PET-MAD-S 1.6 (machine-learned potential) run on AlInGa2As4 in Pm finished: unit cell volume = 193.7 Å³, number of atoms in the cell = 8
r2SCAN run on Au₂FeLa₅ in Pbam, #55 finished: unit cell volume = 457.6 Å³, number of formula units Z = 2
vdW-DF-cx run on Ca₂IrLa in Pnma, #62 finished: unit cell volume = 466.2 Å³, number of formula units Z = 4
r2SCAN run on Zr2Si3Ge5 in I-4m2 finished: unit cell volume = 486.7 Å³, number of atoms in the cell = 20, volume per atom = 24.33 Å³
AM05 run on AlTa₂V₃ in P4/mmm, #123 finished: unit cell volume (Z = 1) = 89.50 Å³
r2SCAN run on H₂O₁₄Pb₃W₃Zn in R3̄m, #166 finished: unit cell volume (hexagonal axes, 69 atoms) = 866.6 Å³, volume per atom = 12.56 Å³
r2SCAN run on CaFeGe₂Rh in I4̄m2, #119 finished: unit cell volume = 174.9 Å³, number of atoms in the cell = 10
r2SCAN run on In₂N₃Sc in Imm2, #44 finished: unit cell volume = 183.2 Å³, number of atoms in the cell = 12, volume per atom = 15.27 Å³